At the PBEsol level, Ag₃ScAs₂O₈ (No. 12) (remark: doubtful) shows a one-third of the trace of the high-frequency dielectric tensor of 4.782 and a polarization-averaged long-wavelength refractive index of 2.187.
At the r2SCAN+D3(BJ) level, BaCdF₄ (barium cadmium fluoride) (No. 36) shows a one-third of the trace of the high-frequency dielectric tensor of 2.374 and a polarization-averaged long-wavelength refractive index of 1.541.
At the PBEsol level, AlGa₃PAs₃ (No. 25) (remark: doubtful) shows a one-third of the trace of the high-frequency dielectric tensor of 11.89 and a polarization-averaged long-wavelength refractive index of 3.449.
Experimentally, unstrained Mg2SiO4 (forsterite, Pnma) has a size of the birefringence of 0.035 (at 589 nm, gamma minus alpha). Experimentally, unstrained Mg2SiO4 (olivine) has a refractive index of 1.651 (at 589 nm, mean index). At the AM05 level, Mg₂SiO₄ (No. 164) (+2% (0001) biaxial strain) shows a one-third of the trace of the high-frequency dielectric tensor of 2.800, a polarization-averaged long-wavelength refractive index of 1.673 and an optical birefringence (extraordinary minus ordinary) of 0.017.
At the r²SCAN level, Sr2PbO4-type SnCd₂O₄ (remark: doubtful) shows a one-third of the trace of the high-frequency dielectric tensor of 4.723 and a polarization-averaged long-wavelength refractive index of 2.173.
At the r2SCAN+D4 level, CaBi₂S₄ (calcium bismuth sulfide) (No. 12) shows a one-third of the trace of the high-frequency dielectric tensor of 6.719 and a polarization-averaged long-wavelength refractive index of 2.592.
At the PBEsol level, La₄C₄S₃O (No. 8) shows a one-third of the trace of the high-frequency dielectric tensor of 6.205 and a polarization-averaged long-wavelength refractive index of 2.491.
At the r2SCAN+D3(BJ)-ATM level, BaSrCa₂O₄ (barium strontium calcium oxide) (No. 123) shows a one-third of the trace of the high-frequency dielectric tensor of 3.655, a polarization-averaged long-wavelength refractive index of 1.912 and an optical birefringence (extraordinary minus ordinary) of 0.000.